Calculated properties

BiBr3Cl3Li3 in P31m, No. 157
functional: r2SCAN
net magnetic moment: 0.00 μB per formula unit

Au5Ca in F-43m, No. 216
functional: r2SCAN
total spin moment per formula unit: 0.00 μB

Lu3IrO7 in P21/m
functional: r2SCAN
total magnetic moment per formula unit: 0.00 μB

CoMgP in P4/nmm, No. 129
functional: r2SCAN
total spin moment: 0.00 μB per formula unit

Cu3Se4TiTl in P-43m, No. 215
functional: r2SCAN+rVV10
net magnetic moment: 0.00 μB per formula unit

KCu2MnO6 in Cmcm
functional: r2SCAN+U
total spin moment: 0.00 μB per formula unit

SrPH in R3m
functional: HSE06
magnetic moment: 0.00 μB/formula unit

Se4Ta2Ti in C2/m, No. 12
functional: r2SCAN
net moment per formula unit: 1.34 μB

C4MoTi4 in I4/m, No. 87
functional: r2SCAN
magnetic moment: 0.00 μB/formula unit

GeP4Si2 in P-42m, No. 111
functional: r2SCAN+rVV10
total magnetic moment: 0.00 μB/formula unit

LiSn(CN2)N in P3m1
functional: HSE06
total magnetic moment per formula unit: 0.00 μB

InIr3S6 in I41/amd
functional: r2SCAN+rVV10
magnetic moment per formula unit: 0.00 μB